Computed values

| compound | symmetry | method | result |
|---|---|---|---|
| CuGeAsSe | Pmn21, no. 31 | r2SCAN | volumetric mass density 5.54 g/cm³; E_hull (compound itself excluded from the hull) 12 meV per atom; atomisation energy per atom 3.47 eV atom⁻¹; density of states at the Fermi level 0.08 per eV per atom |
| yttrium zirconium silicide (YZrSi2) | Amm2, no. 38 | r2SCAN | E_form -0.87 eV atom⁻¹ |
| intermetallic SrCa3Au | P21/m, no. 11 | r2SCAN | volume-normalised absorption cross-section of a small spherical particle in water over 400–700 nm 67 μm²/μm³; volume-normalised absorption cross-section of a small spherical particle in water over 700–1350 nm 6.7 μm²/μm³ |
| GaHPo | Cm, no. 8 | r2SCAN+rVV10 shifted to the HSE06 gap | long-wavelength refractive index 2.88; high-frequency dielectric constant ε∞ 8.28; refractive index at 589 nm 3.30; birefringence Δn at long wavelengths 0.402; double refraction for 589 nm light 0.529; photon energy at which the direct absorption coefficient reaches 1 μm⁻¹ 1.72 eV |